First-principles data

formula; symmetry; theory; result
Mn₂TaAl; Fm3̄m; DFT (PBEsol); "unit cell volume (16 atoms) 208.2 Å³; volume per atom 13.01 Å³"
MgY₃C; Pm3̄m; DFT (r2SCAN); "volume of the conventional unit cell 124.5 Å³; number of formula units Z 1"
AlN; R3m; DFT (r2SCAN); conventional cell volume (hexagonal axes, Z = 15) 312.6 Å³
CrWO₄; C2/m; r²SCANh; volume of the conventional unit cell (Z = 4) 249.1 Å³